Simulation summary

Calculations on Re2AgB3 in P-3m1, No. 164 with r2SCAN+rVV10, with independent particles yield a k (film, λ = 193 nm) of 2.05, a film RI at 193 nm of 2.02 and a thickness for OD 3 at 193 nm of 51 nm.

With r2SCAN+rVV10, we obtain for the point defect Hf_Lu in Lu4NiGa12 in Im-3m, No. 229 (1 in every 8 substituted) (remark: doubtful: it includes the strain energy of another functional's geometry) an energy of substitution of 1.0 eV.

With r2SCAN meta-GGA, we obtain for Ra3Am2MoO9 in P-3m1, No. 164 an average volume per atom of 17 Å3/atom.

Calculations on Li3Pu3TaS8 in R-3m with r2SCAN meta-GGA yield a net spin moment of 1.1 μB/atom.

Calculations on Na2Cr2TaSe6 in C2/m, No. 12 with r2SCAN shifted to the HSE06 gap yield a n (E ∥ b, λ = 589 nm) of 1.96, a refractive index n for 589 nm light polarised at 6° to the c axis of 2.64 and a principal refractive index at 589 nm (axis close to the bc-plane normal) of 3.10.

Calculations on ScTiTa2O8 in P2, No. 3 with DFT (PBEsol) yield a net spin moment of 0.1 μB/atom.

Calculations on 4H-NbSe2 in P-6m2 with r2SCAN+rVV10 yield an interband contribution to ε2 at 0.5 eV of 0.10, an interband contribution to ε2 at 0.75 eV of 0.27, an interband contribution to ε2 at 1 eV of 4.9, an interband contribution to ε2 at 1.25 eV of 4.2, an interband contribution to ε2 at 1.5 eV of 8.5 and an interband contribution to ε2 at 2 eV of 5.6.

With PET-OMAD-S (machine-learned potential), we obtain for Ga5As4Sb in R3m, No. 160 a G_VRH of 34.80 GPa, an aggregate Young's modulus Y (VRH) of 87.00 GPa, an elastic tensor component C11 of 109.7 GPa, an elastic tensor component C12 of 33.79 GPa, an elastic tensor component C13 of 28.56 GPa and an elastic tensor component C33 of 121.3 GPa.